Calculated properties

[r2SCAN, with independent particles] Co9Ge4H2 in Fmm2, gap: HSE06, wavelength: 248, period: 100, width: 30, height: 150: optical constant n of the film at a wavelength of 248 nm = 2.28, extinction coefficient κ of the film at a wavelength of 248 nm = 2.00